Simulation summary

[DFT (r2SCAN)] Bi2O5Sn (space group Pnma): mean Bader basin volume (Bi) = 19.6 Å³, mean Bader basin volume (Sn) = 10.2 Å³, mean Bader basin volume (O) = 14.6 Å³
[r2SCAN+U] Ca3Fe5Sn3O16 (space group Pm): mean Bader basin volume (Ca) = 10.9 Å³, mean Bader basin volume (Fe) = 8.1 Å³, mean Bader basin volume (Sn) = 10.1 Å³, mean Bader basin volume (O) = 13.0 Å³
[DFT (r2SCAN)] Ba3Nb2O9Sr (space group P-3m1): mean Bader basin volume (Ba) = 23.9 Å³, mean Bader basin volume (Sr) = 15.3 Å³, mean Bader basin volume (Nb) = 9.0 Å³, mean Bader basin volume (O) = 14.5 Å³
[r2SCAN+rVV10] Cl4Na2Sr (space group Cmcm): mean Bader basin volume (Na) = 8.9 Å³, mean Bader basin volume (Sr) = 18.9 Å³, mean Bader basin volume (Cl) = 33.3 Å³
[DFT (r2SCAN)] MnVZr (space group Amm2): mean Bader basin volume (Zr) = 16.0 Å³, mean Bader basin volume (V) = 15.8 Å³, mean Bader basin volume (Mn) = 17.6 Å³
[DFT (r2SCAN)] LaYRh (space group P21/c): mean Bader basin volume (La) = 28.8 Å³, mean Bader basin volume (Y) = 23.4 Å³, mean Bader basin volume (Rh) = 38.9 Å³
[DFT (r2SCAN)] Al2Pd7Sn (space group I4/mmm): mean Bader basin volume (Pd) = 19.0 Å³, mean Bader basin volume (Al) = 5.6 Å³, mean Bader basin volume (Sn) = 15.8 Å³
[DFT (r2SCAN)] GaPt8Si2 (space group C2/m): mean Bader basin volume (Pt) = 19.4 Å³, mean Bader basin volume (Ga) = 9.4 Å³, mean Bader basin volume (Si) = 6.8 Å³
[DFT (r2SCAN)] Ba2Au4In3Bi (space group P-4m2): mean Bader basin volume (Ba) = 27.9 Å³, mean Bader basin volume (Au) = 29.6 Å³, mean Bader basin volume (In) = 22.9 Å³, mean Bader basin volume (Bi) = 29.9 Å³
[r2SCAN+rVV10] C16H16N2S2 (space group P-1): mean Bader basin volume (C) = 10.3 Å³, mean Bader basin volume (H) = 6.1 Å³, mean Bader basin volume (N) = 13.1 Å³, mean Bader basin volume (S) = 31.2 Å³
[DFT (r2SCAN)] Al3PdSn2Y3 (space group P-62m): mean Bader basin volume (Y) = 16.6 Å³, mean Bader basin volume (Pd) = 29.9 Å³, mean Bader basin volume (Al) = 15.8 Å³, mean Bader basin volume (Sn) = 35.3 Å³
[DFT (r2SCAN)] Ba2Cu3DyO7 (space group Pmmm): mean Bader basin volume (Ba) = 21.8 Å³, mean Bader basin volume (Dy) = 12.7 Å³, mean Bader basin volume (Cu) = 10.4 Å³, mean Bader basin volume (O) = 12.1 Å³
[DFT (r2SCAN)] orthorhombic AlF6Li3: mean Bader basin volume (Li) = 2.9 Å³, mean Bader basin volume (Al) = 3.0 Å³, mean Bader basin volume (F) = 13.7 Å³
[DFT (r2SCAN)] Cu4Ga3La2Mg (space group P-4m2): mean Bader basin volume (La) = 22.6 Å³, mean Bader basin volume (Mg) = 7.1 Å³, mean Bader basin volume (Cu) = 19.3 Å³, mean Bader basin volume (Ga) = 19.7 Å³
[r2SCAN+U] AgF6Mo (space group P-1): mean Bader basin volume (Ag) = 19.9 Å³, mean Bader basin volume (Mo) = 9.0 Å³, mean Bader basin volume (F) = 15.6 Å³
[DFT (r2SCAN)] AgBaO2 (space group Cmcm): mean Bader basin volume (Ag) = 18.8 Å³, mean Bader basin volume (Ba) = 24.1 Å³, mean Bader basin volume (O) = 14.7 Å³